{"compound": "orthorhombic IrTl2BiO8", "space_group": "Cmmm", "method": "TM", "theoretical band gap Eg [eV]": 0.00}
{"compound": "tetragonal CoPtSi4", "space_group": "P4/mmm", "method": "BEEF-vdW", "wavenumber of the lowest-lying optical phonon at the Brillouin zone centre (negative if imaginary) [cm^-1]": 123.0}
{"compound": "orthorhombic Bi3GaSe6", "space_group": "Cmc2_1", "method": "r²SCAN+rVV10 shifted to the HSE06 gap", "theoretical absorption onset relative to the band gap [eV]": 0.38, "threshold energy for direct absorption of 10 per micrometer [eV]": 1.90, "optical absorption coefficient for vertical transitions at a wavelength of 589 nm [per μm]": 24, "ideal solar cell efficiency for a 0.5 μm thick absorber with direct absorption only [%]": 20.6}
{"compound": "hexagonal ScZnIn", "space_group": "P6_3mc", "method": "r²SCAN", "Bader volume averaged over Sc sites [Å³]": 12.9, "Bader volume averaged over Zn sites [Å³]": 20.2, "Bader volume averaged over In sites [Å³]": 27.2}
{"compound": "orthorhombic RbKAg2Br4", "space_group": "I222", "method": "r²SCAN+rVV10 shifted to the HSE06 gap", "refractive index along the a axis at 589 nm": 1.99, "real part of the refractive index for E ∥ b at 589 nm": 1.99, "refractive index for 589 nm light polarised parallel to the c-axis": 1.87}
{"compound": "tetragonal Rb2MgCl4", "space_group": "I4/mmm", "method": "r²SCAN+rVV10", "E above hull [meV per atom]": 0.0, "atomization energy per atom [eV per atom]": 3.56, "mass per unit volume [g cm⁻³]": 2.84}
{"compound": "monoclinic CsCu3TiS4", "space_group": "P2_1/m", "method": "r²SCAN with spin–orbit coupling", "SOC-induced valence-band spin splitting [meV]": 0.00, "valence-band spin-splitting constant [eV Å]": 0.00, "spin-orbit-induced spin splitting in the conduction band [meV]": 0.00, "coefficient α of the linear-in-k spin splitting in the conduction band [eV Å]": 0.00}
{"compound": "tetragonal CuGaSi2P4", "space_group": "I-42m", "method": "r²SCAN", "electronic part of the relative permittivity at the r²SCAN level": 10.97}
{"compound": "MgGeO3", "space_group": "P21/m", "system": "sheet, 1 layer", "method": "r²SCAN+D3(BJ)", "ΔHf [eV per atom]": -2.32}
{"compound": "trigonal Cs2LiGaCl6", "space_group": "P-3m1", "method": "r²SCAN", "wavenumber of the lowest-lying optical phonon at the Brillouin zone centre (negative if imaginary) [cm^-1]": 40.14, "average ε∞": 2.784, "polarization-averaged long-wavelength refractive index": 1.669, "birefringence n∥ − n⊥ relative to the optic axis": 0.005}
{"compound": "trigonal Rb6OPo2", "space_group": "P-3m1", "method": "MS-B86bl", "ΔHf [eV per atom]": -0.87}
{"compound": "monoclinic Mo4ReS8Se2", "space_group": "Cm", "system": "two-dimensional (2D) nanosheet, 2-layer slab", "method": "optB86b-vdW", "remark": "doubtful: the average over energy may be far from the value at the Fermi level itself, and can even change the other way", "mean density of states in a window of roughly ±0.2 eV centred on EF [states/eV per atom]": 0.527}
{"compound": "vertical TiNBr/In2Se3-oct heterostructure of monolayers", "method": "r²SCAN+rVV10 with HSE06 band edges", "CBM of TiNBr relative to In2Se3-oct [eV]": 0.0538}
{"compound": "hexagonal WMo2Se6", "space_group": "P-6m2", "method": "LDA", "theoretical smallest direct gap [eV]": 1.272}
{"compound": "monoclinic AgIrCl2F4", "space_group": "C2/m", "method": "r²SCAN", "one-dimensional rms displacement of Ag atoms at 0 K [angstrom]": 0.051, "one-dimensional rms displacement of Ir atoms at 0 K [angstrom]": 0.036, "one-dimensional rms displacement of Cl atoms at 0 K [angstrom]": 0.058, "one-dimensional rms displacement of F atoms at 0 K [angstrom]": 0.072}
{"compound": "zinc-blende AlSb", "system": "(331) facet", "method": "r²SCAN+rVV10", "remark": "may be polar", "γ_surf [J/m²]": 0.97}
{"compound": "FeNi3(100) grown on SrO(100)", "method": "r²SCAN+rVV10", "remark": "this method failed a lab check: work of separation", "ideal work of separation [J/m²]": 1.58}
{"compound": "Ga2AlBSb4", "space_group": "P3m1", "system": "-2% biaxial strain in the (0001) plane", "method": "r²SCAN+SOC", "mean density of states in a window of roughly ±0.2 eV centred on EF [states/eV per atom]": 0.027, "strain-induced change in total energy [meV per atom]": 9.288, "avg. in-plane stress (+ = tension) [GPa]": -2.934}
{"compound": "hexagonal Na6WP4", "space_group": "P6_3mc", "method": "HSE", "theoretical band gap Eg [eV]": 1.88}
{"compound": "Pt2Te", "space_group": "P63/mmc", "system": "(10-11) surface, 12.6 Å film", "method": "PET-OMat-S (machine-learned potential)", "γ_surf [J/m²]": 0.89}
{"compound": "Pb3CdSeTe3", "space_group": "Cm", "system": "+1% biaxial strain in the (001) plane", "method": "r²SCAN", "theoretical smallest direct gap [eV]": 1.125}
{"compound": "orthorhombic CuHg2AlTe4", "space_group": "Pmn2_1", "method": "r²SCAN+rVV10 shifted to the HSE06 gap", "theoretical absorption onset relative to the band gap [eV]": 0.09, "threshold energy for direct absorption of 10 per micrometer [eV]": 2.16, "optical absorption coefficient for vertical transitions at a wavelength of 589 nm [per μm]": 7.8, "ideal solar cell efficiency for a 0.5 μm thick absorber with direct absorption only [%]": 29.0}
{"compound": "orthorhombic Mg5TeSe4", "space_group": "Immm", "system": "+2% biaxial strain parallel to (100), zero out-of-plane strain", "method": "mTASK", "me* [m₀]": 0.35}
{"compound": "tetragonal Y2IrGe2", "space_group": "P4/mbm", "method": "r²SCAN", "optical reflectivity R at 450 nm [%]": 45, "optical reflectivity R at 550 nm [%]": 44, "optical reflectivity R at 633 nm [%]": 43, "optical reflectivity R at 650 nm [%]": 43}